[the study of a defect in DD-RSH-CAM (on r2SCAN's structures)] K2ZrO3 [Cmcm], O vacancy: DD-RSH-CAM donor ionization energy = 2.00 eV, depth of the deepest CTL from the closest band edge (DD-RSH-CAM functional) = 2.81 eV